According to DFT (r2SCAN), BaIn4Sn3 [P4/mmm] has a wavelength at the reflectance minimum of 630 nm and a reflectance R(λ_dip) of 61 %.